At the GAM level, BaPdGa (space group P21/c) (remark: doubtful: it includes the strain energy of another functional's geometry) shows a heat of formation of -0.4 eV per atom.

At the r²SCAN+rVV10 level, Tl3Cr2PuSe6 (space group C2/m, no. 12) shows a heat of formation of -0.9 eV per atom.

According to r2SCAN meta-GGA, LiBaGdO3 (space group Cmcm, no. 63) has a heat of formation of -3.0 eV per atom.

Measurements on Pd3Si (Pnma) find a formation enthalpy of -252.3 kJ/mol, or -0.65373 eV/atom. At the r²SCAN+D4 level, Pd3Si (space group Pnma, no. 62) shows a heat of formation of -0.6 eV per atom.